Calculated properties

DFT (r2SCAN) run on Sr2Rh5Sn4 (Fmmm) finished: energy above hull (E_hull) = 32 meV per atom, cohesive energy (E_coh) = 4.59 eV per atom, N(EF) = 0.46 per eV per atom, bare Sommerfeld coefficient = 12.1 mJ/(mol K²), density ρ = 7.98 g/cc, spin-orbit-corrected formation energy per atom = -0.601 eV per atom
r2SCAN+rVV10 run on Li2PaI8 (C2/m) finished: energy above hull (E_hull) = 89 meV per atom, cohesive energy (E_coh) = 2.95 eV per atom, N(EF) = 0.14 per eV per atom, bare Sommerfeld coefficient = 3.7 mJ/(mol K²), density ρ = 4.55 g/cc, spin-orbit-corrected formation energy per atom = -0.981 eV per atom
DFT (r2SCAN) run on CaRh4P3 (P4/mmm) finished: energy above hull (E_hull) = 5 meV per atom, cohesive energy (E_coh) = 5.25 eV per atom, N(EF) = 0.35 per eV per atom, bare Sommerfeld coefficient = 6.56 mJ/(mol K²), density ρ = 7.56 g/cc
DFT (r2SCAN) run on ThU3S4 (Cmmm) finished: energy above hull (E_hull) = 0.0 meV per atom, cohesive energy (E_coh) = 6.10 eV per atom, N(EF) = 0.55 per eV per atom, bare Sommerfeld coefficient = 10.40 mJ/(mol K²), density ρ = 9.96 g/cc, spin-orbit-corrected formation energy per atom = -1.808 eV per atom
DFT (r2SCAN) run on BaPdZnAl (R3m) finished: energy above hull (E_hull) = 52 meV per atom, cohesive energy (E_coh) = 3.32 eV per atom, N(EF) = 0.65 per eV per atom, bare Sommerfeld coefficient = 6.12 mJ/(mol K²), density ρ = 5.61 g/cc
DFT (r2SCAN) run on Ti3TaMn (C2/m) finished: energy above hull (E_hull) = 43 meV per atom, cohesive energy (E_coh) = 5.06 eV per atom, N(EF) = 0.97 per eV per atom, bare Sommerfeld coefficient = 11.45 mJ/(mol K²), density ρ = 8.01 g/cc, spin-orbit-corrected formation energy per atom = -0.016 eV per atom
DFT (r2SCAN) run on Fe2RhCu (Cmmm) finished: energy above hull (E_hull) = 123 meV per atom, cohesive energy (E_coh) = 4.69 eV per atom, N(EF) = 0.56 per eV per atom, bare Sommerfeld coefficient = 5.32 mJ/(mol K²), density ρ = 9.10 g/cc
DFT (r2SCAN) run on Ba3Gd2O7 (I4/mmm) finished: energy above hull (E_hull) = 100 meV per atom, cohesive energy (E_coh) = 5.75 eV per atom, N(EF) = 0.12 per eV per atom, bare Sommerfeld coefficient = 3.2 mJ/(mol K²), density ρ = 6.52 g/cc